## film of tetragonal WSi2 (101) on hexagonal LaSeF (10-10)
r²SCAN+rVV10 with HSE06 band edges results
remark: this method failed a lab check: a barrier's change between two metals on one substrate
n-type SBH: 0.66 eV
p-type SBH: 1.79 eV

## ScZnGa2 (space group P4/mmm)
r²SCAN results
remark: metallic, and in good metals electrons carry most of the heat
B/G: 1.35
longitudinal wave speed c_L: 5.33 km/s
sound velocity v_T (shear mode): 3.25 km/s
average sound velocity: 3.59 km/s
characteristic Debye temperature Θ: 420 K
κ_L,min: 1.0 W m⁻¹ K⁻¹

## Ca2RuIrO6 (space group C2/m)
r²SCAN results
formation energy from the elements: -2.0 eV/atom

## ZnGa2Te2S2 (space group P1)
r²SCAN+rVV10 results
E_hull: 38 meV atom⁻¹
atomization energy per atom: 3.33 eV/atom
density ρ: 4.92 g cm⁻³
formation energy per atom including spin-orbit coupling: -0.627 eV/atom

## NiAu2InO6 (space group C2/c)
r²SCAN+U results
Néel temperature T_N: 16 K
magnetic ordering temperature in the mean-field approximation: 25 K
Weiss temperature θ_W: -0.056 K
magnon band width: 20 meV
largest spin-wave velocity: 5.9 km/s
slowest spin-wave velocity v_sw: 2.5 km/s

## cubic MgRh2Zr (space group Fm-3m, cubic)
PBEsol results
modulus of rigidity: 69 GPa
Young's modulus (Y): 182 GPa

## rhombohedral BiO6SbSc2 (space group R3, rhombohedral)
B3LYP results
calculated energy band gap: 4.7 eV

## rhombohedral LiNbO6Te (space group R3, rhombohedral)
r²SCAN results
zz component of the Li electric-field-gradient tensor in its principal axis system: 0.133 ×10²¹ V/m²
electric field gradient asymmetry η at the lithium nucleus: 0.00
magnitude of the Li quadrupole coupling constant: 0.129 MHz
highest pure quadrupole resonance frequency of lithium: 0.065 MHz
zz component of the Nb electric-field-gradient tensor in its principal axis system: -0.44 ×10²¹ V/m²
electric field gradient asymmetry η at the niobium nucleus: 0.00

## CaPt3 (space group R-3m)
r²SCAN results
incompressibility: 165 GPa

## wolframite-type O4ScTa, Ag atom occupying a Sc lattice site, 25% Ag
PBEsol results
M_tot per cell: 1.996 μB
largest local spin magnetic moment μ_spin: 0.750 μB

## tetragonal BaN2Zr (space group P4/nmm, tetragonal), Zr-site vacancy, in the growth that favours it most
r²SCAN with HSE06 band edges results
defect formation energy at the valence band maximum (q = -4): 10.44 eV

## orthorhombic Ba3In2O9W (space group Immm, orthorhombic)
r²SCAN results
m_e* along a: 1.2 m_e
m_e* along c: 5.4 m_e
electron effective mass along b: 15 m_e

## rhombohedral BaBiO3 (space group R-3, rhombohedral)
HSE06 results
calculated energy band gap: 0.0 eV

## rhombohedral C3Fe6N2 (space group R-3m, rhombohedral)
MACE-MPA-0 (machine-learned potential) results
remark: doubtful: it relaxed to a cell whose proportions differ from the given one's by over 8%
incompressibility: 156 GPa

## CsKLi4AsP (space group Pmm2), on the lattice of CsRbLi4AsP
HSE06 results
lowest ω_opt(Γ) (< 0 if imaginary): 47.00 cm⁻¹

## Ta2ZnAl (space group Amm2)
r²SCAN results
magnitude of the Al quadrupole coupling constant: 6.33 MHz
highest pure quadrupole resonance frequency of aluminum: 1.86 MHz

## tetragonal In5Mg8Ni (space group I-4, tetragonal)
r²SCAN results
zz component of the Ni electric-field-gradient tensor in its principal axis system: -0.35 ×10²¹ V/m²
electric field gradient asymmetry η at the nickel nucleus: 0.00
magnitude of the Ni quadrupole coupling constant: 1.37 MHz
highest pure quadrupole resonance frequency of nickel: 0.687 MHz

## Si2Te (space group Cmcm), sheet, 1 layer
rVV10 results
energy of cleavage: 0.4 J/m²

## hexagonal Au4BiY (space group P6/mmm, hexagonal)
r²SCAN results
hyperbolic bandwidth: 0.00 eV
mean imaginary dielectric constant ε₂ due to interband transitions at wavelengths of 800 to 2500 nm: 44

## Zn3Al2Sn3N8 (space group Pm), Pb substituting for Sn (site 1 of 3), 1 in 6
r²SCAN results
unit-cell edge length a: 5.772 Å
cell length b: 3.341 Å
cell length c: 10.85 Å
avg. dopant–NN distance (4 neighbors): 2.178 Å
relative change in volume per atom: 1.120 %

## monoclinic Al7N8Y (space group Cm, monoclinic), N-site vacancy, site 2a at 0.7 0 0.01, in the growth that favours it most
r²SCAN with HSE06 band edges results
remark: further charges may be stable
defect formation energy at the valence band maximum (q = +3): -3.82 eV
defect formation energy at the valence band maximum (q = +2): -2.58 eV
defect formation energy at the valence band maximum (q = +1): -1.09 eV
defect formation energy at the valence band maximum (q = 0): 2.91 eV
defect formation energy at the valence band maximum (q = -1): 7.14 eV
defect formation energy at the valence band maximum (q = -2): 11.84 eV

## tetragonal TaV7 (space group I4/mmm, tetragonal)
r²SCAN results
average volume per atom: 14 Å^3/atom

## WPd6Pt2 (space group C2/m)
r²SCAN results
density of states at the Fermi energy including spin-orbit interaction: 0.68 per eV per atom

## tetragonal AgNi4Pt5 (space group P4/mmm, tetragonal)
r²SCAN results
mean imaginary dielectric constant ε₂ due to interband transitions at wavelengths of 800 to 2500 nm: 47